r2SCAN+rVV10 run on CrSe4Te2V2 (Pc) finished: energy above the convex hull = 174 meV atom⁻¹, cohesion energy = 3.87 eV atom⁻¹, electronic density of states at the Fermi level N(EF) = 0.23 per eV per atom, unrenormalized Sommerfeld coefficient γ0 = 4.77 mJ/(mol K²), D_calc = 6.03 g cm⁻³, formation energy with SOC = -0.597 eV atom⁻¹